Compound; Space group; System; Theory; Remark; Result
Ga2Si2O7; P21/c; at 300 K; r2SCAN; -; "median phonon MFP for thermal transport 75 nm; median v_g of heat-carrying phonons 3.7 km/s; thermal-conductivity-weighted median phonon lifetime 19 ps"
YMgPd₆; P4/mmm, no. 123; -; r2SCAN; metallic, and in good metals electrons carry most of the heat; "electronic thermal conductivity from the Wiedemann–Franz law at room temperature 40 W m-1 K-1; bulk/shear modulus ratio 3.21; longitudinal acoustic velocity 4.51 km/s; speed of sound (transverse waves) 2.12 km/s; mean acoustic wave velocity 2.38 km/s; T_Debye 280 K; κ_min 0.76 W m-1 K-1"
La₃Ni₂Sn₂; Immm, no. 71; -; r2SCAN; -; "PDOS(E_F) of lanthanum 5d orbitals per eV per atom of La 0.63; PDOS(E_F) of lanthanum 4f orbitals per eV per atom of La 0.065; PDOS(E_F) of nickel 3d orbitals per eV per atom of Ni 0.77; PDOS(E_F) of tin 5s orbitals per eV per atom of Sn 0.015; PDOS(E_F) of tin 5p orbitals per eV per atom of Sn 0.56"
AgZn₂GaSe₄; Pm, no. 6; -; r2SCAN; -; "G-modulus 20.5 GPa; modulus of elasticity 55.0 GPa; transverse contraction ratio 0.34; density ρ 5.40 g/cc; bulk modulus B 57.0 GPa; universal anisotropy 0.31"
SrCaSn4; F-43m; -; r2SCAN; -; "distance between nearest tin atoms 3.12 Å; Sr–Sn nearest-neighbor distance 3.69 Å; Ca–Sn nearest-neighbor distance 3.70 Å"
In₂Ga₂Sn; C2/m, no. 12; -; r2SCAN; -; ρλ along the worst axis 11.6 ×10⁻¹⁶ Ω m²
BaPt₃Ag₂; P6/mmm, no. 191; -; vdW-DF2; -; min. optical phonon freq. at Γ (imag. as negative) 22.02 cm^-1
VCuGa₂; P4/mmm, no. 123; -; PET-OMAD-S (machine-learned potential); -; min. optical phonon freq. at Γ (imag. as negative) 144.6 cm^-1